ScAlPAs (Cc) | DFT-HSE06 | theoretical minimum vertical band gap: 2.194 eV | orientationally averaged effective hole mass (harmonic average): 1.448 m_0
Zn<sub>2</sub>Hg<sub>4</sub>S<sub>3</sub>Te<sub>3</sub> (P3m1, #156), at 6 gigapascals | B3LYP | theoretical minimum vertical band gap: 0.582 eV
zinc tungstate (ZnWO<sub>4</sub>) (I4<sub>1</sub>/a, #88) | DFT-HSE06 | theoretical minimum vertical band gap: 3.826 eV | orientationally averaged effective hole mass (harmonic average): 2.967 m_0
TiRb<sub>2</sub>Br<sub>4</sub>I<sub>2</sub> (C2/m, #12), (010) face, 3.7 Å thick film | DFT-PBEsol | theoretical minimum vertical band gap: 1.372 eV
wurtzite silicon carbide, +2.4% strain along the [1-100] axis, no transverse cell relaxation | HSE03 | theoretical minimum vertical band gap: 4.629 eV; vs experiment: unstrained SiC (cubic, F-43m): smallest direct gap 6.0 eV (300 K)
copper indium aluminum sulfide Cu<sub>2</sub>InAlS<sub>4</sub> (I-42m, #121), lattice fixed to that of Cu<sub>2</sub>GaAlS<sub>4</sub> | HSE12s | theoretical minimum vertical band gap: 2.348 eV
In<sub>2</sub>Cu<sub>2</sub>SSe<sub>3</sub> (P1, #1) | HSEsol | theoretical minimum vertical band gap: 0.762 eV; vs experiment: CuInS0.5Se1.5 (alloy, I-42d): band gap 1.0 eV (film, spray pyrolysis)
Ga<sub>4</sub>ZnAs<sub>4</sub>S (R3m, #160) | HLE17 | theoretical minimum vertical band gap: 0.747 eV
ZnCaPH (R-3m, #166) | DFT (LDA) | theoretical minimum vertical band gap: 1.802 eV
RbNaPtH2 (R3m) | DFT-HSE06 | theoretical minimum vertical band gap: 2.653 eV
HfSeH<sub>2</sub> (R-3m, #166), -2% isotropic strain within the (0001) plane | HSE06+D3 | theoretical minimum vertical band gap: 1.555 eV | total energy per atom referenced to zero strain: 8.971 meV atom⁻¹ | mean in-plane stress (negative in compression): -5.740 GPa
distrontium germanide (Sr<sub>2</sub>Ge) (Fm-3m, #225), -1% uniaxial strain parallel to [111] | DFT-HSE06 | theoretical minimum vertical band gap: 0.744 eV
Mg<sub>2</sub>SrP<sub>2</sub>O<sub>8</sub> (P-3, #147) | DFT-PBEsol | theoretical minimum vertical band gap: 4.871 eV
Mg2Cd2ZnSe5 (Imm2) | r2SCAN0 | theoretical minimum vertical band gap: 3.346 eV | median ħω of optical transitions: 7.583 eV
In2AlGaB2N6 (P1) | M06-SX | theoretical minimum vertical band gap: 3.576 eV
fluorine (F) (P6<sub>3</sub>/m, #176) | HSE06+D3 (remark: doubtful: two programs disagree under rVV10) | theoretical minimum vertical band gap: 6.721 eV